Calculations on Ti4CrMoNi2 (P4/mmm) with r2SCAN yield a Hill-averaged Poisson ratio of 0.351, a longitudinal sound speed in the polycrystalline material of 6.066 km s⁻¹, a polycrystalline shear wave velocity of 2.903 km s⁻¹ and a θ_D from the mean sound velocity of 402.7 K.
Calculations on Ca2Pd9As3 (C2/c) (species: Br Cl2 F2) with r2SCAN yield an energy given off on taking up solid Br of 2.44 eV per Br atom, a first-step mass gain due to Br uptake of 6.3 %, a negative of the reaction energy for Cl₂ uptake of 6.15 eV per molecule, a first-step gravimetric Cl₂ capacity of 2.8 %, a negative of the reaction energy for F₂ uptake of 10.67 eV per molecule and a first-step gravimetric F₂ capacity of 1.5 %.
Calculations on SnCaBa (Pnma) (at T = 300 K) with r2SCAN yield a 50% quantile of the κ_L-weighted phonon frequency distribution for a 100 nm grain size of 42 cm^-1 and a 90% quantile of the κ_L-weighted phonon frequency distribution for a 100 nm grain size of 77 cm^-1.
Calculations on GaHo₃S₆ (Cmc2₁) with r2SCAN yield a B_0 of 72 GPa.
With r2SCAN, we obtain for BaIrSn (C2/m) a DOS at the Fermi level of 0.41 per eV per atom.
Calculations on SrHf2Pt2 (I4/mmm) with r2SCAN yield an unscreened Drude plasma energy of 3.36 eV, a smallest principal Drude plasma energy ħω_p of 3.00 eV, an energy of the lowest plasmon mode of 13.03 eV, a localised surface plasmon Q factor (−ε_1/ε_2) for 633 nm light of 0.03, an absorptance averaged over the solar spectrum in the opaque limit of 50 % and a T_lum (film thickness 10 nm) of 38 %.
Calculations on KSbTe₂S₆ (R3) with r²SCAN+rVV10 yield a formation energy of -0.29 eV/atom.
With r2SCAN, we obtain for VNiTaS₄ (Imma) a DOS at the Fermi level of 0.31 per eV per atom.
Calculations on C₁₈H₂₀N₄O₆ (P1̄) with r²SCAN+rVV10 yield a ΔE(VB1–VB2) of 0.00 eV.
With PBEsol, we obtain for ZnSn₂PbSe₄ (Pmm2) an average volume per atom of 25.3 Å³ per atom.
Calculations on C₄H₅BrAtN₃ (P1̄) with optB86b-vdW (remark: doubtful) yield a hole effective mass (harmonic mean over directions) of 4.775 m_e.
Calculations on HfC/Ge(001) with r²SCAN with HSE06 band edges (remark: this method failed its lab check) yield a Schottky barrier to the conduction band of 0.54 eV and a Schottky barrier to the valence band of 0.11 eV.